Pd₆BiSb in P4/mmm by DFT-HSE06 -> calculated band gap 0.0 eV
RaYbSi₄N₇ in P6₃mc by DFT-r2SCAN -> cell volume per atom 12 Å³/atom